Within hybrid DFT (HSE06), the (201̄) surface plane of LiCeP₄O₁₂ (lithium cerium tetraphosphate) in C2/c, No. 15 (O-terminated, with O and P beneath, from the bulk band edges) is found to have a conduction band minimum below the vacuum level of 3.3 eV.

Within HISS, the Sr₂TiPtO₆ (100) surface in I4/m, No. 87 (8.2-Å-thick slab) is found to have a conduction band minimum below the vacuum level of 4.8 eV.

Within hybrid DFT (HSE06), the BaSn₃O₄ (101̄0) surface in P6̄2c, No. 190 (Sn-terminated, with 2 O beneath, from the bulk band edges) is found to have a conduction band minimum below the vacuum level of 2.8 eV.

The (011) surface plane of In(SeO₃)(OH) in P1̄, No. 2 (terminated by SeO (out of SeO₂), with O, O (out of SeO₂) and InO beneath, from the bulk band edges) was studied in DFT (r2SCAN), where its conduction band minimum below the vacuum level equals 3.0 eV.

Within DFT (r2SCAN), the KAlAs₂O₇ (11̄0) surface in P1̄, No. 2 (terminated by 2 O, with 2 O and Al beneath, from the bulk band edges) is found to have a conduction band minimum below the vacuum level of 3.6 eV.

the C₂H₇GdO₈S (011̄) surface in P1̄, No. 2 (terminated by H (out of HO), with H (out of GdC₂H₂O₂), O, O, H, H, H, GdC₂HO₂ (out of GdC₂H₂O₂), O (out of HO) and O beneath, from the bulk band edges) was studied in hybrid DFT (HSE06), where its conduction band minimum below the vacuum level equals 0.6 eV.

Within DFT (r2SCAN), the Nb₂Rh₂GaSb (101) surface in I4̄2d, No. 122 (terminated by a half-occupied layer of Rh, with NbSb, Rh and NbGa beneath, from the bulk band edges) is found to have a conduction band minimum below the vacuum level of 3.9 eV.

the PbTi₂O₅ (100) surface in Pmmn, No. 59 (3.7-Å-thick slab) was studied in DFT (r2SCAN), where its conduction band minimum below the vacuum level equals 2.8 eV.